First-principles data

At the DFT (r2SCAN) level, Gd3ZnAlS7 (space group P63) shows a maximum spin moment within an atomic sphere of 6.98 μB, a mean spin splitting ⟨ΔEs⟩ of the filled bands (topmost 1 eV) of 0.009 eV, an average spin splitting in the lowest 1 eV of unoccupied states of 0.005 eV and an energy of the most stable non-altermagnetic spin configuration with respect to the most stable altermagnetic one of 0.0 meV per magnetic atom.